First-principles data

| Compound | Symmetry | Theory | Inelastic mean free path (IMFP) of 5 eV electrons from G₀W₀ [nm] | Quasihole lifetime at 2 eV from one-shot GW [fs] | Hole IMFP at 2 eV (G0W0) [nm] |
|---|---|---|---|---|---|
| trigonal Ni2Se3 | P-31c, No. 163 | G0W0@r²SCAN | 1.5 | 4.6 | 0.4 |